First-principles data

Crystal & Symmetry & Functional & Result \\
\hline
Rb3NiO4 & No. 12 & r2SCAN+U & rigidity modulus 13 GPa; Young's modulus (Y) 35 GPa \\
copper tantalum oxide (Cu2Ta2O7) & No. 2 & r2SCAN+U & rigidity modulus 40 GPa; Young's modulus (Y) 104 GPa \\
Mn3Li8Ge4O15 & No. 8 & r2SCAN+U & rigidity modulus 37 GPa; Young's modulus (Y) 96 GPa \\
Cu10Hg3Zn2Sn5S20 & C2 & DFT-r2SCAN & rigidity modulus 27.2 GPa; Young's modulus (Y) 72.7 GPa; Poisson's coefficient ν 0.34; ρ 5.22 g/cm3; bulk modulus −V(∂P/∂V) 73.6 GPa; A^U 0.91 \\
La8Ge5Si & No. 82 & DFT-r2SCAN & rigidity modulus 30.4 GPa; Young's modulus (Y) 76.3 GPa; Poisson's coefficient ν 0.25; ρ 6.03 g/cm3; bulk modulus −V(∂P/∂V) 51.7 GPa; A^U 0.15 \\
Si(NH3)2F4 & P21/c & r2SCAN+rVV10 & rigidity modulus 7.8 GPa; Young's modulus (Y) 20.4 GPa; Poisson's coefficient ν 0.31; ρ 2.06 g/cm3; bulk modulus −V(∂P/∂V) 10.1 GPa; A^U 14 \\
intermetallic SrPd3Sn2 & No. 191 & DFT-r2SCAN & rigidity modulus 38.5 GPa; Young's modulus (Y) 102 GPa; Poisson's coefficient ν 0.32; ρ 8.27 g/cm3; bulk modulus −V(∂P/∂V) 89.7 GPa; A^U 0.30 \\
barium bismuth oxide (Ba4BiO6) & No. 167 & DFT-r2SCAN & rigidity modulus 33.9 GPa; Young's modulus (Y) 88.6 GPa; Poisson's coefficient ν 0.31; ρ 6.75 g/cm3; bulk modulus −V(∂P/∂V) 76.0 GPa; A^U 0.38 \\
zirconium niobium carbide (ZrNb5C5) & No. 12 & DFT-r2SCAN & rigidity modulus 166 GPa; Young's modulus (Y) 409 GPa; Poisson's coefficient ν 0.24; ρ 7.47 g/cm3; bulk modulus −V(∂P/∂V) 259 GPa; A^U 0.17 \\
calcium manganese tungsten nitride (Ca2MnWN4) & No. 31 & DFT-r2SCAN & rigidity modulus 20.1 GPa; Young's modulus (Y) 56.6 GPa; Poisson's coefficient ν 0.41; ρ 5.10 g/cm3; bulk modulus −V(∂P/∂V) 99.4 GPa; A^U 19 \\
intermetallic CaLaPt2Ga2 & No. 164 & DFT-r2SCAN & rigidity modulus 21.3 GPa; Young's modulus (Y) 58.4 GPa; Poisson's coefficient ν 0.37; ρ 9.02 g/cm3; bulk modulus −V(∂P/∂V) 58.4 GPa; A^U 1.4 \\
yttrium tantalum nitride (Y3Ta2N6) & No. 139 & DFT-r2SCAN & rigidity modulus 90.0 GPa; Young's modulus (Y) 233 GPa; Poisson's coefficient ν 0.29; ρ 7.84 g/cm3; bulk modulus −V(∂P/∂V) 188 GPa; A^U 0.49 \\
nickel tin arsenide (Ni2SnAs) & No. 59 & DFT-r2SCAN & rigidity modulus 52.3 GPa; Young's modulus (Y) 139 GPa; Poisson's coefficient ν 0.33; ρ 8.38 g/cm3; bulk modulus −V(∂P/∂V) 138 GPa; A^U 0.73 \\
gadolinium indium nitride (Gd3InN) & No. 221 & DFT-r2SCAN & rigidity modulus 60.1 GPa; Young's modulus (Y) 146 GPa; Poisson's coefficient ν 0.22; ρ 8.60 g/cm3; bulk modulus −V(∂P/∂V) 86.3 GPa; A^U 0.00 \\
intermetallic Ti3Co2Al3 & No. 189 & DFT-r2SCAN & rigidity modulus 84.6 GPa; Young's modulus (Y) 211 GPa; Poisson's coefficient ν 0.25; ρ 4.86 g/cm3; bulk modulus −V(∂P/∂V) 137 GPa; A^U 0.02 \\
hafnium oxide (Hf3O) & No. 182 & DFT-r2SCAN & rigidity modulus 80.9 GPa; Young's modulus (Y) 208 GPa; Poisson's coefficient ν 0.28; ρ 13.4 g/cm3; bulk modulus −V(∂P/∂V) 160 GPa; A^U 0.28 \\